Simulation summary

- MnGe₂Se₄ (space group R3̄m, No. 166): r²SCAN+rVV10 distance between the nearest germanium and selenium atoms 2.55 Å, distance between the nearest manganese and selenium atoms 2.58 Å